First-principles data

## ordered Zn1.5Cd0.5GaNO2 in P1, uniaxial strain ε = -1.5% along [100]
DFT-r2SCAN results
largest N–ligand distance in the first coordination shell: 2.173 angstrom
average strain perpendicular to the loading direction: 0.455 %